First-principles data

Formula & Symmetry & System & Theory & V/N [Å³ per atom] \\
\hline
W5Mo7 intermetallic & #10 & (001)-plane biaxial strain: -1% & DFT-PBEsol & 15 \\